Computed values

- ordered CdSe₀.₃₇₅Te₀.₆₂₅ (space group P3m1): r2SCAN min. optical phonon freq. at Γ (imag. as negative) 15.11 cm⁻¹, Tr(κL)/3 at 300 K 3.454 W/mK, basal-plane (⊥ c) lattice thermal conductivity at T = 300 K 3.601 W/mK, lattice thermal conductivity κL along c at 300 K 3.160 W/mK, directionally averaged lattice thermal conductivity at 300 K without isotope scattering 3.495 W/mK
- SnY₂S (space group R3̄m), in the Y₂GeS lattice: HSEsol min. optical phonon freq. at Γ (imag. as negative) 147.7 cm⁻¹
- HfCaSb (space group P4/nmm): PBEsol min. optical phonon freq. at Γ (imag. as negative) 90.52 cm⁻¹, phonon contribution to the basal-plane electrical resistivity at 300 K 16.58 μΩ·cm, phonon-induced electrical resistivity in the c direction at 300 K 189.7 μΩ·cm, electron-phonon coupling parameter 0.175, electronic mean free path at T = 300 K 16.34 nm
- ScTiP2 (space group R-3m), at 20 GPa: HSE06 min. optical phonon freq. at Γ (imag. as negative) 262.6 cm⁻¹
- GaK₄Br₅ (space group I4): PBEsol min. optical phonon freq. at Γ (imag. as negative) 36.67 cm⁻¹
- AgAuSc (space group I4mm), ε_[110] = -2%, uniaxial: HSE06 min. optical phonon freq. at Γ (imag. as negative) 107.7 cm⁻¹
- ScInN2 (space group R3m), -1.5% biaxial strain in the (0001) plane: r2SCAN min. optical phonon freq. at Γ (imag. as negative) 101.9 cm⁻¹, Tr(κL)/3 at 300 K 67.67 W/mK, basal-plane (⊥ c) lattice thermal conductivity at T = 300 K 80.54 W/mK, lattice thermal conductivity κL along c at 300 K 41.94 W/mK, directionally averaged lattice thermal conductivity at 300 K without isotope scattering 68.03 W/mK
- YVS4 (space group I41/a): r2SCAN min. optical phonon freq. at Γ (imag. as negative) 73.76 cm⁻¹
- InCu₂BTe₂Se₂ (space group P1): HSE06 min. optical phonon freq. at Γ (imag. as negative) 55.89 cm⁻¹
- L12 Rh₃V, ε_[001] = -2.4%, uniaxial: LDA min. optical phonon freq. at Γ (imag. as negative) 139.5 cm⁻¹
- D022 NbPd3 (space group I4/mmm), -1.5% biaxial strain in the (110) plane, other dimensions held: PET-OMat-S (machine-learned potential) min. optical phonon freq. at Γ (imag. as negative) 153.5 cm⁻¹
- SrCu2 (space group P6/mmm), on the lattice of SrZn2: LDA min. optical phonon freq. at Γ (imag. as negative) 120.2 cm⁻¹
- AlHf₄ (space group I4/m): PBEsol min. optical phonon freq. at Γ (imag. as negative) 65.46 cm⁻¹, phonon contribution to the basal-plane electrical resistivity at 300 K 88.93 μΩ·cm, phonon-induced electrical resistivity in the c direction at 300 K 72.17 μΩ·cm, electron-phonon coupling parameter 0.898, electronic mean free path at T = 300 K 1.680 nm
- Ta₃B₂S (space group P6₃/mmc): MACE-MPA-0 (machine-learned potential) min. optical phonon freq. at Γ (imag. as negative) 50.33 cm⁻¹
- CdAu₂GeSe₂S₂ (space group P1): PBEsol min. optical phonon freq. at Γ (imag. as negative) 44.21 cm⁻¹
- ZnSiN2 (space group I-42d), +2% biaxial strain in the (110) plane: HISS min. optical phonon freq. at Γ (imag. as negative) 186.6 cm⁻¹
- ordered Ba₀.₂₅Sr₀.₅Ca₀.₂₅Te (space group P2/m), +0.5% biaxial strain parallel to (100): PBEsol min. optical phonon freq. at Γ (imag. as negative) 45.23 cm⁻¹, average high-frequency dielectric constant 6.406, polarization-averaged long-wavelength refractive index 2.531
- wurtzite gallium monoarsenide (space group P6₃mc), -1.5% biaxial strain parallel to (112̄0): PBEsol min. optical phonon freq. at Γ (imag. as negative) 50.90 cm⁻¹, basal-plane (⊥ c) lattice thermal conductivity at T = 300 K 33.33 W/mK [expt.: unstrained GaAs (F-43m): thermal conductivity = 0.48 W/(cm K) (rounded guide value)]
- InB₃Sb₂As₂ (space group Amm2), -3% biaxial strain parallel to (001): HSE06 min. optical phonon freq. at Γ (imag. as negative) 25.02 cm⁻¹
- La2FeGe4 (space group Amm2): PET-OMat-S (machine-learned potential) min. optical phonon freq. at Γ (imag. as negative) 68.26 cm⁻¹
- Ir₇Fe (space group Fm3̄m), 10 GPa: r2SCAN (remark: not the ground state) min. optical phonon freq. at Γ (imag. as negative) 94.11 cm⁻¹
- Cu₂ScLa (space group P4/mmm), in the LaScZn₂ lattice: PET-OMat-S (machine-learned potential) min. optical phonon freq. at Γ (imag. as negative) 59.75 cm⁻¹
- AlCl₃ (aluminium trichloride) (space group R3̄), 4.5 GPa: CHGNet 0.3.0+D3(BJ) (machine-learned potential) min. optical phonon freq. at Γ (imag. as negative) 123.9 cm⁻¹
- Cu₈Mn (space group I4/mmm), in the MnPt₈ lattice: r2SCAN min. optical phonon freq. at Γ (imag. as negative) 67.44 cm⁻¹
- InAgAuPd (space group I4̄m2): PBEsol min. optical phonon freq. at Γ (imag. as negative) 90.19 cm⁻¹
- ordered Ga₀.₁₂₅Al₀.₈₇₅N (space group Cmmm): PBEsol min. optical phonon freq. at Γ (imag. as negative) 176.1 cm⁻¹, Tr(κL)/3 at 300 K 31.92 W/mK, directionally averaged lattice thermal conductivity at 300 K without isotope scattering 32.06 W/mK
- TiBaAs₂ (space group P6₃/mmc): SevenNet-0 (machine-learned potential) min. optical phonon freq. at Γ (imag. as negative) 51.37 cm⁻¹
- Ac₂MgO₄ (space group I4/mmm): SevenNet-0 (machine-learned potential) min. optical phonon freq. at Γ (imag. as negative) 31.71 cm⁻¹
- Ni₇Rh (space group Fm3̄m): PBEsol min. optical phonon freq. at Γ (imag. as negative) 126.8 cm⁻¹
- laitakarite (Bi₄Se₃): GFN1-xTB (tight binding) min. optical phonon freq. at Γ (imag. as negative) 26.73 cm⁻¹
- K2SeI4 (space group I4/mmm), +1.12% shear strain between [001] and [110]: PBEsol min. optical phonon freq. at Γ (imag. as negative) 28.90 cm⁻¹, average high-frequency dielectric constant 4.591, polarization-averaged long-wavelength refractive index 2.143
- InPd (space group Pm3̄m), ε_[111] = +1.5%, uniaxial: PBEsol min. optical phonon freq. at Γ (imag. as negative) 131.5 cm⁻¹